| Crystal | Space group | System | Theory | Remark | Result |
|---|---|---|---|---|---|
| Y2Ni2Sn3 | Cmcm, No. 63 | - | r²SCAN | - | electrons per atom (filled shells, Y 4d) 2.2; band centre from the Fermi level (filled shells, Y 4d) -2.30 eV; electrons per atom (filled shells, Ni 3d) 8.9; band centre from the Fermi level (filled shells, Ni 3d) -1.62 eV; electrons per atom (filled shells, Sn 5s) 1.4; band centre from the Fermi level (filled shells, Sn 5s) -7.78 eV |
| K2CrNpSe4 | P2/m, No. 10 | - | r2SCAN+rVV10 | - | nearest neighbours (Cr–Se) 2.66 Å; nearest neighbours (Np–Se) 2.88 Å; nearest neighbours (K–Se) 3.17 Å |
| LiAg5Br2Cl4 | Amm2, No. 38 | - | r2SCAN+rVV10 | - | electron density of states mass 0.32 m_e; effective density of conduction states at 300 K 4.5e+18 per cm³; distance to the next conduction band 2.50 eV; hole mass 1.3 m_e; hole density of states mass 2.7 m_e; effective density of valence states at 300 K 1.1e+20 per cm³ |
| NbRuB | Pmma, No. 51 | - | r²SCAN | - | electrons per atom (filled shells, Nb 4d) 4.0; band centre from the Fermi level (filled shells, Nb 4d) -3.59 eV; electrons per atom (filled shells, Ru 4d) 7.2; band centre from the Fermi level (filled shells, Ru 4d) -3.59 eV; electrons per atom (filled shells, B 2p) 2.5; band centre from the Fermi level (filled shells, B 2p) -4.47 eV |
| C20H22Cl2N2O6PdS2 | P-1, No. 2 | - | r2SCAN+rVV10 | - | quadrupole coupling size (S) 32.2 MHz; highest NQR line (S) 16.2 MHz; field gradient Vzz (Cl) 18.2 ×10²¹ V/m²; field gradient's asymmetry (Cl) 0.20; quadrupole coupling size (Cl) 35.9 MHz; highest NQR line (Cl) 18.1 MHz |
| Sc4Ir7Si6 | Im-3m, No. 229 | - | r²SCAN | - | resistivity rise at 300 K 0.38 % per K; resistivity at 77 K 6.1 μΩ cm; resistivity of 8nm wire along best of three axes at 300 K 70 μΩ cm; current weighted mean free path at 300 K 5.4 nm; Drude lifetime at 300 K 15 fs; electronic thermal conductivity by Wiedemann Franz at 300 K 15 W/(m K) |
| MgZn2BeO4 | I-42m, No. 121 | - | r²SCAN | - | magnetic moment 0.00 μB per atom |
| BST 50/50 | R3m, No. 160 | - | r²SCAN | - | shear modulus 62 GPa; Young's modulus 162 GPa |
| Mn5Ga2Si | I4/mmm, No. 139 | (114) slab | r²SCAN | - | surface energy 1.40 J/m² |
| Bi3SbSe6 | P2_1/m, No. 11 | - | r2SCAN+rVV10 and r2SCAN | - | strongest infrared line 76 cm-1; strongest infrared line's intensity 1670 km/mol; total infrared intensity 4532 km/mol; highest polar longitudinal frequency 209 cm-1 |
| MgSc4Se5 | I4/m, No. 87 | - | r²SCAN | - | bulk modulus 83 GPa |
| La3LuAu4O4 | I4mm, No. 107 | - | optPBE-vdW | - | volume 20.2 Å³ per atom |
| BaNi2Si | P6_3/mmc, No. 194 | (11-20) slab, 10.0 Å film | r²SCAN | - | surface energy 1.05 J/m² |
| K3Pa3PuTe8 | R-3m, No. 166 | - | r2SCAN+rVV10 | - | sizes of spin moments (with spin-orbit coupling, Pa) 1.21 μB; sizes of spin moments (with spin-orbit coupling, Pu) 4.97 μB |
| Mg3Y3IrPt2 | P31m | neutral N interstitial, 27-atom cell, from the pure elements | HSE06 | doubtful: it includes the strain energy of another functional's geometry | formation energy -1.08 eV |
| Na3GaCr2S6 | C2/m, No. 12 | - | r²SCAN | - | electrons per atom (filled shells, Ga 4s) 1.0; band centre from the valence band top (filled shells, Ga 4s) -6.88 eV; electrons per atom (filled shells, Ga 4p) 1.7; electrons per atom (filled shells, Cr 3d) 4.6; band centre from the valence band top (filled shells, Cr 3d) -1.72 eV; electrons per atom (filled shells, S 3p) 4.9 |
| CaYIr4Ge4 | P4/mmm, No. 123 | - | r²SCAN | - | nearest neighbours (Ir–Ge) 2.44 Å; nearest neighbours (Y–Ge) 3.19 Å; nearest neighbours (Ca–Ge) 3.20 Å |
| BeOsSi | I4mm | - | PBEsol | - | bulk modulus 257 GPa |
| CrXeF6 | P21/c | - | r2SCAN+U+rVV10 | - | volume 16.3 Å³ per atom |
| ThPdPH | P-6m2, No. 187 | - | r²SCAN | - | nearest neighbours (Pd–H) 2.01 Å; nearest neighbours (Pd–P) 2.45 Å; nearest neighbours (Th–H) 2.45 Å |
| RuInSn | P4/nmm, No. 129 | - | r²SCAN | - | resistivity times mean free path along worst axis 21.8 ×10⁻¹⁶ Ω m² |
| molybdenum mononitride | P6_3/mmc, No. 194 | - | r²SCAN | - | vibrational free energy (50 K) 68 meV/atom; vibrational free energy (100 K) 67 meV/atom; vibrational free energy (200 K) 60 meV/atom; vibrational free energy (298 K) 46 meV/atom; vibrational free energy (600 K) -34 meV/atom; vibrational free energy (1000 K) -194 meV/atom |
| potassium yttrium polyphosphate | C2/c, No. 15 | at 300 K | r²SCAN | - | lattice thermal conductivity 1.3 W/(m K); isotopically pure lattice thermal conductivity 1.3 W/(m K); lattice thermal conductivity in 100 nm grains 1.2 W/(m K); lattice thermal diffusivity 0.64 mm²/s; isochoric heat capacity 2.04 MJ/(m³ K); heat capacity weighted anharmonic linewidth percent of frequency 4.2 |
| melt-quenched amorphous Zr–Al–O (18.2 at.% Zr, 18.2 at.% Al and 63.6 at.% O) | - | phosphorus-on-aluminum substitution, mean over sites | HSE06 | this method failed its lab check; a learned potential made the glass | transition level above valence band (0/-1) 4.48 eV; transition level below conduction band (0/-1) 0.79 eV; transition level above valence band (+2/0) 3.62 eV; transition level below conduction band (+2/0) 1.65 eV |